Computed values

CuAu-ordered GaAs0.5P0.5, P self-interstitial (P_i) / r2SCAN with HSE06 band edges / transition level ε(-/0) measured from the VBM 1.00 eV / transition level ε(-/0) measured down from the CBM 0.89 eV
O0.6667Si0.3333 glass, substitutional Cr on the Si site (Cr_Si), averaged over sites / DFT-r2SCAN (remark: the same calculation in HSE06 failed its lab check; a learned potential made the glass) / transition level ε(+/2+) measured from the VBM -0.68 eV / transition level ε(0/+) measured from the VBM 1.12 eV / transition level ε(-/0) measured from the VBM 3.82 eV / transition level ε(2-/-) measured from the VBM 6.44 eV
Au2(Se2O5)(SeO3)2 (space group C2/c), Au self-interstitial (Au_i) / r2SCAN with HSE06 band edges (remark: further charges may be stable) / transition level ε(2+/3+) measured from the VBM 0.42 eV / transition level ε(2+/3+) measured down from the CBM 2.56 eV / transition level ε(+/2+) measured from the VBM 0.75 eV / transition level ε(+/2+) measured down from the CBM 2.23 eV
Al2(CN2)3 (space group R-3c), H interstitial (H_i) / r2SCAN with HSE06 band edges / transition level ε(-/+) measured from the VBM 2.61 eV / transition level ε(-/+) measured down from the CBM 1.56 eV
BaSr2MgSi2O8 (space group P-3m1), substitutional N on the O site (N_O), 6i site at (0.18, 0.82, 0.68) / DFT-HSE06 / transition level ε(0/+) measured from the VBM 1.17 eV / transition level ε(0/+) measured down from the CBM 5.49 eV / transition level ε(-/0) measured from the VBM 2.41 eV / transition level ε(-/0) measured down from the CBM 4.25 eV
barium strontium oxide Ba3Sr4O7 (space group Immm), O vacancy (V_O), Wyckoff 4j, x = 0.5, y = 0, z = 0.07 / DFT-HSE06 (remark: further charges may be stable) / transition level ε(+/2+) measured from the VBM 2.27 eV / transition level ε(+/2+) measured down from the CBM 1.59 eV / transition level ε(0/+) measured from the VBM 3.69 eV / transition level ε(0/+) measured down from the CBM 0.16 eV
AgZn2InS4 (space group #121), Tm substitutional on Ag / DFT-HSE06 (remark: further charges may be stable; 4f levels left out) / transition level ε(0/2+) measured from the VBM 2.05 eV / transition level ε(0/2+) measured down from the CBM 0.12 eV
cassiterite (SnO2), complex of substitutional F on the O site and a Sn vacancy (F_O–V_Sn) / DFT-HSE06 (remark: F_O–v_Sn(+2) can rearrange into a lower defect; the host may rearrange around F_O–v_Sn(+2); a lower state of F_O–v_Sn(+2) may be missing; the host may rearrange around F_O–v_Sn(+1); F_O–v_Sn can rearrange into a lower defect) / transition level ε(+/2+) measured from the VBM 0.99 eV / transition level ε(+/2+) measured down from the CBM 1.85 eV
SrGe2P2 (space group P4_2mc), substitutional O on the P site (O_P) / DFT-HSE06 / transition level ε(-/+) measured from the VBM 0.81 eV / transition level ε(-/+) measured down from the CBM 0.31 eV
zinc oxide ZnO, substitutional Mn on the Zn site (Mn_Zn) / DFT-HSE06 / transition level ε(+/2+) measured from the VBM 0.10 eV / transition level ε(+/2+) measured down from the CBM 2.43 eV / transition level ε(0/+) measured from the VBM 1.03 eV / transition level ε(0/+) measured down from the CBM 1.49 eV
aluminum nitride AlN, complex of substitutional Be on the Al site and substitutional Ge on the Al site (Be_Al–Ge_Al) / DFT-r2SCAN / transition level ε(0/+) measured from the VBM -0.03 eV / transition level ε(2-/0) measured from the VBM 4.59 eV
Cd4OS3 (space group Pmn2_1), substitutional F on the S site (F_S), 4b site (0.25, 0.33, 0.11) / r2SCAN with HSE06 band edges / transition level ε(0/+) measured from the VBM 1.75 eV / transition level ε(0/+) measured down from the CBM 0.02 eV
ordered Mg0.25Hg0.25Cd0.5S (space group I-42m), substitutional Ni on the Mg site (Ni_Mg) / r2SCAN+rVV10 with HSE06 band edges / transition level ε(0/+) measured from the VBM 0.63 eV / transition level ε(0/+) measured down from the CBM 1.59 eV / transition level ε(-/0) measured from the VBM 2.15 eV / transition level ε(-/0) measured down from the CBM 0.06 eV
bixbyite In2O3, complex of substitutional W on the In site and an In vacancy (W_In–V_In) / PBE0 (remark: the host may rearrange around W_In–v_In(+3)) / transition level ε(0/3+) measured from the VBM 1.60 eV
Sr(NO3)2 (space group Pa-3), substitutional F on the O site (F_O) / r2SCAN with HSE06 band edges / transition level ε(-/0) measured from the VBM 3.61 eV / transition level ε(-/0) measured down from the CBM 2.27 eV
alpha-Al2O3 (space group R-3c), complex of substitutional Cl on the O site and an O vacancy (Cl_O–V_O) / DFT-HSE06 (remark: the host may rearrange around Cl_O–v_O(-1); the host may rearrange around Cl_O–v_O(-2); a lower state of Cl_O–v_O(-2) may be missing) / transition level ε(2-/-) measured from the VBM 7.96 eV / transition level ε(2-/-) measured down from the CBM 0.15 eV
CdGeN2 (space group Pna21), N vacancy, site 4a at 0.11 0.16 0.42 / DFT-HSE06 / transition level ε(+/3+) measured from the VBM 0.65 eV / transition level ε(+/3+) measured down from the CBM 1.62 eV / transition level ε(0/+) measured from the VBM 2.25 eV / transition level ε(0/+) measured down from the CBM 0.02 eV
CuAu-I ordered In0.5Ga0.5As (space group P-4m2), substitutional Mg on the In site (Mg_In) / DD-RSH-CAM / transition level ε(-/0) measured from the VBM 0.02 eV / transition level ε(-/0) measured down from the CBM 0.77 eV